Simulation summary

| Crystal | Symmetry | Functional | C11 [GPa] | C12 [GPa] | C13 [GPa] | C22 [GPa] | C23 [GPa] | C33 [GPa] |
|---|---|---|---|---|---|---|---|---|
| Ca₃Ga₄Mg₂ | No. 12 | r²SCAN | 58.2 | 33.6 | 24.1 | 98.6 | 25.5 | 77.1 |